Simulation summary

According to PBE, Ca2Ir [No. 225] has a cell volume V of 326.0 Å³ and a number of formula units Z of 4. According to r2SCAN, Ti8Si [No. 139] has a unit-cell volume of 296.5 Å³, a number of formula units Z of 2 and a volume per atom of 16.47 Å³. According to PBEsol, IrCu3Al2 [No. 65] has a conventional cell volume (Z = 2) of 153.5 Å³. At the r2SCAN+D4 level, WTeS [No. 164] shows a volume of the conventional unit cell (Z = 2) of 130.9 Å³ and a volume per atom of 21.82 Å³. At the r2SCAN level, ScCdInO4 [No. 160] shows a conventional cell volume (hexagonal axes, Z = 3) of 290.9 Å³ and a volume per atom of 13.85 Å³. According to r2SCAN, Hg(HF)(AsF6)2 [No. 14] has a unit cell volume (68 atoms) of 930.9 Å³. According to GFN1-xTB (tight binding), Ga4TiO8 [No. 12] (remark: doubtful: it relaxed to a cell whose proportions differ from the given one's by over 8%) has a unit cell volume (26 atoms) of 300.0 Å³. According to rVV10, C4H11NO2S [No. 31] has a cell volume V of 322.9 Å³ and a number of formula units Z of 2. At the r2SCAN+rVV10 level, Cs2TlBiCl6 [No. 14] shows a unit-cell volume (Z = 2) of 703.4 Å³. At the MACE-MPA-0+D3(BJ) (machine-learned potential) level, KBrF6 [No. 148] shows a volume of the unit cell (hexagonal axes, 24 atoms) of 395.8 Å³. According to r2SCAN+rVV10, C12H26Cl2N6O12Pd [No. 2] has a volume of the conventional unit cell (59 atoms) of 505.6 Å³ and a volume per atom of 8.570 Å³. At the r2SCAN+U level, PbMnSi2O6 [No. 15] shows a unit cell volume of 494.8 Å³ and a number of formula units Z of 4. According to PET-OMat-S (machine-learned potential), CdMnSe2 [No. 6] has a unit-cell volume (Z = 1) of 111.0 Å³. According to PET-MAD-S 1.6 (machine-learned potential), YGaN2 [No. 166] has a conventional cell volume (hexagonal axes, 12 atoms) of 143.1 Å³. At the r2SCAN level, Mo3C2 [No. 194] shows a volume of the unit cell of 115.3 Å³ and a number of atoms in the cell of 10. According to r2SCAN, Zr4Sn2CN [No. 51] has a volume of the conventional unit cell (Z = 2) of 282.6 Å³. At the r2SCAN level, Mn5Pd10In4Sb [R-3m] shows a unit cell volume (hexagonal axes) of 976.8 Å³ and a number of atoms in the cell of 60. At the PBEsol level, In5GaN3As3 [No. 8] shows a unit cell volume of 485.5 Å³ and a number of formula units Z of 2. According to PET-OMat-S (machine-learned potential), Ag6Al [No. 148] has a conventional cell volume (hexagonal axes) of 365.6 Å³ and a number of atoms in the cell of 21. At the PBE level, 4H-BaMnO3 shows a unit cell volume of 257.6 Å³ and a number of formula units Z of 4. According to r2SCAN, Ba5Ru2O9(O2) [No. 15] has a unit-cell volume (Z = 4) of 1116 Å³. According to r2SCAN+rVV10, NaH [No. 216] has a unit cell volume of 138.6 Å³ and a number of atoms in the cell of 8. At the PBEsol level, CoPt2Sn [No. 123] (remark: not the ground state) shows a volume of the unit cell (4 atoms) of 59.68 Å³. According to PBEsol+SOC, ThS2 [No. 225] has a volume of the conventional unit cell (12 atoms) of 286.2 Å³.